Simulation summary

PET-MAD-S 1.6 (machine-learned potential) gives the vanadium boride VB3 (R-3m) a unit cell volume (hexagonal axes, Z = 6) of 186.2 Å³.
GGA-PBEsol predicts that Cs2SrF4 (I4/mmm) has a conventional cell volume (14 atoms) of 328.0 Å³.
MACE-MPA-0 (machine-learned potential) predicts that TiMoN2 (R-3m) has a cell volume (hexagonal axes) of 118.9 Å³ and a number of formula units Z of 3.
PET-OMat-S (machine-learned potential) predicts that YBiSbO4Br (I4/mmm) has a unit cell volume (32 atoms) of 552.4 Å³ and a volume per atom of 17.26 Å³.
r²SCAN gives Ge3P4 (P-43m) a unit cell volume (7 atoms) of 142.7 Å³.
GGA-PBE predicts that cubic cadmium difluoride has a unit cell volume of 164.7 Å³ and a number of atoms in the cell of 12.
HSE predicts that orthorhombic LuFeO3 (Pnma) has a cell volume V of 219.0 Å³ and a number of formula units Z of 4.
GGA-PBEsol predicts that the rubidium cadmium indium bromide RbCdInBr6 (P312) has a unit-cell volume of 324.8 Å³ and a number of atoms in the cell of 9.
r2SCAN+rVV10 gives LiNiBeSi (F-43m) a conventional cell volume of 160.6 Å³, a number of formula units Z of 4 and a volume per atom of 10.04 Å³.
r²SCAN predicts that the sodium rhenium oxide Na5ReO6 (C2/m) has a unit-cell volume (24 atoms) of 283.4 Å³.
optB88-vdW predicts that TiPt8 intermetallic (I4/mmm) has a unit cell volume of 280.2 Å³ and a number of atoms in the cell of 18.
r2SCAN+rVV10 predicts that the yttrium aluminum selenide YAl3Se6 (C2/c) has a unit cell volume (Z = 4) of 1004 Å³.
r2SCAN+rVV10 predicts that P8Cl (C2/m) has a conventional cell volume (Z = 4) of 747.7 Å³.
MEAM (force field) gives MnCo5 intermetallic (P-62m) a unit cell volume (Z = 1) of 66.71 Å³.
rev-vdW-DF2 gives TiCo4Ni intermetallic (F-43m) a cell volume V of 278.0 Å³, a number of atoms in the cell of 24 and a volume per atom of 11.58 Å³.
HSE gives RaGe2O5 (Cmce) a volume of the unit cell of 822.4 Å³, a number of formula units Z of 8 and a volume per atom of 12.85 Å³.